When LaIrPb (P-62m) is calculated with DFT-r2SCAN, the density is 12.37 g/cm³, the energy above competing phases is 34 meV/atom, the cohesive energy is 5.31 eV/atom and the states at Fermi level is 0.78 per eV per atom. We ran r²SCAN+U on BeMnSiO4 (P21) and found that its magnetic moment is 0.00 μB/atom. We ran HSE06 with spin-orbit coupling on BaSeO4 (Cmcm) and found that its calculated band gap is 6.10 eV. When Nd4N2S3 (C2/m) is calculated with DFT-PBE, the density is 5.37 g/cm³ and the energy above competing phases is -35 meV/atom.